* cubic RuWNiAl (F-43m, No. 216): PET-OMat-S (machine-learned potential) cell volume V 217.7 Å³, number of atoms in the cell 16
* tetragonal calcium yttrium aluminate (I4mm, No. 107): r²SCAN cell volume V (14 atoms) 156.2 Å³
* W2VSnS8 (Imm2): rVV10 cell volume V 471.6 Å³, number of formula units Z 2
* trigonal ZnSiSe (P3m1, No. 156): PET-MAD-S 1.6 (machine-learned potential) cell volume V 54.58 Å³, number of formula units Z 1